According to vdW-DF2, Ge has a unit cell volume (8 atoms) of 213.5 Å³ and a volume per atom of 26.68 Å³.

According to PET-MAD-S 1.6 (machine-learned potential), tetragonal HfCaN2 (space group No. 141) has a volume of the conventional unit cell of 205.5 Å³ and a number of formula units Z of 4.

According to r2SCAN+rVV10, rhombohedral Au3Pt3Te8 (space group No. 166) has a conventional cell volume (hexagonal axes, Z = 3) of 1122 Å³ and a volume per atom of 26.71 Å³.

At the r²SCAN level, KNdRu4P4 (space group C2/m) shows a volume of the unit cell (20 atoms) of 358.8 Å³ and a volume per atom of 17.94 Å³.